{"compound": "lanthanum molybdenum oxide La6MoO12", "space_group": "R-3", "system": "Mo_La, optimal growth conditions for forming the defect", "method": "r2SCAN with HSE06 band edges", "remark": "further charges may be stable", "ΔE_f(q = +3) with the Fermi energy at the VBM [eV]": -6.83, "ΔE_f(q = +2) with the Fermi energy at the VBM [eV]": -3.98}